Computed values

At the r²SCAN with HSE06 band edges level, a F_{O} center in β-Cs2I4O11 (site 4e at 0.4 0.03 0.61, in equilibrium with the phases into which the crystal would decompose) (remark: further charges may be stable) shows an E_f(q = +1, EF = E_VBM) of -1.48 eV.